{"formula": "rhombohedral AlF6In", "sg": "R-3", "xc": "r²SCAN", "elastic constant (C11) [GPa]": 69.9, "elastic constant (C12) [GPa]": -21.0, "elastic constant (C13) [GPa]": 28.4, "elastic constant (C33) [GPa]": 109, "elastic constant (C44) [GPa]": 61.5, "elastic constant (C14) [GPa]": -28.4}
{"formula": "monoclinic Nb2O5", "sg": "C2/m", "case": "uniaxial strain ∥ [100]: +1.6%", "xc": "GGA-PBEsol", "lowest optical phonon at the zone centre (negative if imaginary) [cm⁻¹]": 84.17, "mean electronic relative permittivity": 4.237, "long-wavelength refractive index (mean over directions)": 2.058, "measured": "unstrained Nb2O5 (B, C2/c): refractive index 2.64 (at 632.8 nm)"}
{"formula": "SrAu2ZnSn", "sg": "I-4m2", "case": "(101) surface, ending in half a plane of Sr over Zn and, on the other side, ending in half a plane of Sr over Sn", "xc": "r²SCAN", "mean surface energy [J/m²]": 0.84, "mean tensile surface stress averaged over directions [N/m]": 0.4}
{"formula": "monoclinic AsIn3P2", "sg": "C2/m", "xc": "PET-OMAD-S (machine-learned potential)", "shear modulus (Hill average) [GPa]": 24.66, "Young's modulus (Hill average) [GPa]": 64.25, "Poisson's ratio (Hill average)": 0.303, "Vickers hardness (empirical estimate) [GPa]": 3.723, "longitudinal speed of sound in a polycrystal [km/s]": 4.165, "transverse speed of sound in a polycrystal [km/s]": 2.215}
{"formula": "hexagonal AgDyPb", "sg": "P6_3mc", "xc": "r²SCAN", "interband ε2 (3 eV)": 16, "interband ε2 (5 eV)": 7.2}
{"formula": "hexagonal Au2In3RhY3", "sg": "P-62m", "xc": "r²SCAN", "mean Bader basin volume (Y) [Å³]": 15.8, "mean Bader basin volume (Rh) [Å³]": 23.1, "mean Bader basin volume (Au) [Å³]": 30.1, "mean Bader basin volume (In) [Å³]": 23.0}
{"formula": "hexagonal PbS6Ta3", "sg": "P6_3/mcm", "xc": "r²SCAN", "interband ε2 (0.5 eV)": 5.6, "interband ε2 (0.75 eV)": 0.63, "interband ε2 (1 eV)": 0.00, "interband ε2 (1.25 eV)": 0.18, "interband ε2 (1.5 eV)": 2.4, "interband ε2 (2 eV)": 8.4}
{"formula": "monolayer HfSe2 on Cu(111)", "xc": "r2SCAN+rVV10 with HSE06 band edges", "remark": "this method failed a lab check: a barrier's change between two contacts, against spectra", "electron barrier [eV]": 0.171, "hole barrier [eV]": 0.965}
{"formula": "La2Si2O7", "sg": "C2/m", "case": "Mg on La's site, in the growth that favours it most", "xc": "r2SCAN with HSE06 band edges", "remark": "further charges may be stable", "formation energy with Fermi level in mid gap [eV]": 0.90}
{"formula": "Ba2TeS", "sg": "R-3m", "case": "at 300 K", "xc": "r2SCAN+rVV10", "frequency below which heat is carried (50%) [cm-1]": 45, "frequency below which heat is carried (90%) [cm-1]": 86}
{"formula": "cubic SnV3", "sg": "Pm-3n", "case": "(110) surface, terminated by half a layer of Sn, with 2 V beneath", "xc": "r²SCAN", "surface energy [J/m²]": 2.1}
{"formula": "NiInZrS3", "sg": "P-1", "xc": "r²SCAN", "states at the Fermi level [per eV per atom]": 0.20}
{"formula": "rhombohedral As4PS3Sc8", "sg": "R-3m", "xc": "r²SCAN", "nearest neighbours (Sc–P) [Å]": 2.65, "nearest neighbours (Sc–As) [Å]": 2.68, "nearest neighbours (Sc–S) [Å]": 2.68}
{"formula": "monoclinic BiSe2(10-1)/trigonal CaZn2P2(0001)", "xc": "r2SCAN+rVV10", "work of separation [J/m²]": 0.652, "shortest distance across [Å]": 2.47, "interface dipole [eV]": -0.124}
{"formula": "orthorhombic AgLaS3Sr", "sg": "Pnma", "xc": "r2SCAN+rVV10", "field gradient Vzz (La) [×10²¹ V/m²]": 2.07, "field gradient's asymmetry (La)": 0.52, "quadrupole coupling size (La) [MHz]": 10.3, "highest NQR line (La) [MHz]": 2.15}
{"formula": "P4/mmm MnAl(001) on F-43m TiPtSn(100)", "xc": "r2SCAN+rVV10", "remark": "this method failed a lab check: work of separation", "work of separation [J/m²]": 3.08}
{"formula": "tetragonal NbScSi", "sg": "I4/mmm", "xc": "r²SCAN", "remark": "elastically unstable", "elastic constant (C11) [GPa]": 142, "elastic constant (C12) [GPa]": 153, "elastic constant (C13) [GPa]": 63.7, "elastic constant (C33) [GPa]": 244, "elastic constant (C44) [GPa]": 71.3, "elastic constant (C66) [GPa]": 105}
{"formula": "orthorhombic As2Cs2MgZn", "sg": "Ibam", "xc": "r2SCAN+rVV10", "quadrupole coupling size (Mg) [MHz]": 3.21, "highest NQR line (Mg) [MHz]": 0.905, "field gradient Vzz (Zn) [×10²¹ V/m²]": -0.88, "field gradient's asymmetry (Zn)": 0.54, "quadrupole coupling size (Zn) [MHz]": 2.60, "highest NQR line (Zn) [MHz]": 0.742}
{"formula": "Cu2MgSiSe2.5S1.5", "sg": "Pmn2_1", "case": "random-alloy phase", "xc": "HSE06", "calculated band gap [eV]": 2.4}
{"formula": "monoclinic Nb3Si4Y2", "sg": "P2_1/c", "xc": "r²SCAN", "states at the Fermi level [per eV per atom]": 0.47}
{"formula": "tetragonal AgCdCsTe2", "sg": "I-4m2", "xc": "BLYP", "mean electron mass [electron masses]": 0.16}
{"formula": "orthorhombic C3EuNa3O9", "sg": "Ama2", "xc": "r2SCAN and HSE06", "highest polar longitudinal frequency [cm-1]": 1582}
{"formula": "hexagonal CHfSeTi", "sg": "P-6m2", "xc": "r²SCAN", "remark": "metallic, and in good metals electrons carry most of the heat", "bulk over shear modulus": 1.39, "longitudinal sound speed [km/s]": 6.03, "transverse sound speed [km/s]": 3.66, "mean sound speed [km/s]": 4.04, "Debye temperature [K]": 491, "minimum lattice thermal conductivity [W/(m K)]": 1.2}
{"formula": "tetragonal Al4CuPt3Y2", "sg": "P-4m2", "xc": "r²SCAN", "states at the Fermi level [per eV per atom]": 0.62}